We ran r²SCAN on Sr2Au3Zn4Ga [P-4m2] and found that its permittivity at 633 nm (ε1) is -15 and its permittivity at 633 nm (ε2) is 17.
When BaNiGe [C2/m] is calculated with r²SCAN, the permittivity at 633 nm (ε1) is 0.22 and the permittivity at 633 nm (ε2) is 11.
When tetragonal CrMnV2 [P4/mmm, No. 123] is calculated with r²SCAN, the permittivity at 633 nm (ε1) is 12 and the permittivity at 633 nm (ε2) is 22.
When orthorhombic Al3BaRh2 [Cmcm, No. 63] is calculated with r²SCAN, the permittivity at 633 nm (ε1) is -5.3 and the permittivity at 633 nm (ε2) is 14.
We ran r²SCAN on rhombohedral PdRhSe3 [R-3, No. 148] and found that its permittivity at 633 nm (ε1) is 0.35 and its permittivity at 633 nm (ε2) is 21.
We ran r²SCAN on orthorhombic Hf [Cmcm, No. 63] and found that its permittivity at 633 nm (ε1) is 2.4 and its permittivity at 633 nm (ε2) is 25.
We ran r²SCAN on trigonal AuCoSb2 [P-3m1, No. 164] and found that its permittivity at 633 nm (ε1) is -2.2 and its permittivity at 633 nm (ε2) is 21.
We ran r²SCAN on tetragonal Ge2Ni2PtRh [P4mm, No. 99] and found that its permittivity at 633 nm (ε1) is 3.8 and its permittivity at 633 nm (ε2) is 22.
When tetragonal Al3MoRu4 [P4/mmm, No. 123] is calculated with r²SCAN, the permittivity at 633 nm (ε1) is 16 and the permittivity at 633 nm (ε2) is 26.
We ran r²SCAN on tetragonal CoLaP2Ru [I-4m2, No. 119] and found that its permittivity at 633 nm (ε1) is 3.5 and its permittivity at 633 nm (ε2) is 16.
When CoIr [Pmmn] is calculated with r²SCAN, the permittivity at 633 nm (ε1) is -7.2 and the permittivity at 633 nm (ε2) is 41.
We ran r²SCAN on tetragonal AuNSc2Ti [P4/mmm, No. 123] and found that its permittivity at 633 nm (ε1) is 9.0 and its permittivity at 633 nm (ε2) is 21.